Compound  Space group  Method  Result
hexagonal LuTiAl6  #187  optB86b-vdW  volume of the unit cell (Z = 1) 135.7 Å³; volume per atom 16.96 Å³
rhombohedral Ga3RhO6  #146  r2SCAN+rVV10  volume of the conventional unit cell (hexagonal axes) 296.4 Å³; number of atoms in the cell 30; volume per atom 9.880 Å³
In2Ga5N4As3  Cm  DFT (r2SCAN)  volume of the conventional unit cell (Z = 2) 468.0 Å³
Hf3Sn2O10  R-3m  DFT (r2SCAN)  volume of the conventional unit cell (hexagonal axes) 483.9 Å³; number of formula units Z 3
trigonal MgMn2Zn  #156  DFT (r2SCAN)  unit cell volume 192.4 Å³; number of atoms in the cell 12
monoclinic Mg4InGaAs2N8  #6  DFT (PBEsol)  unit-cell volume 196.9 Å³; number of formula units Z 1
rhombohedral Cu4AsN7  #146  DFT (r2SCAN)  conventional cell volume (hexagonal axes, Z = 3) 404.6 Å³
Fe2Co2Ge  R-3m  DFT (r2SCAN)  unit cell volume (hexagonal axes, 15 atoms) 174.3 Å³
tetragonal LaScNb2O8  #82  SevenNet-l3i5+D3(BJ) (machine-learned potential)  unit cell volume (24 atoms) 303.2 Å³; volume per atom 12.63 Å³
Pb5S4Se  I4/mmm  hybrid DFT (HSE06)  volume of the unit cell 543.2 Å³; number of formula units Z 2
monoclinic Mg2Si2As3P  #5  DFT (r2SCAN)  unit cell volume 363.5 Å³; number of formula units Z 2
spinel CdAl2O4  #227  MACE-MPA-0 (machine-learned potential)  unit cell volume (Z = 8) 604.4 Å³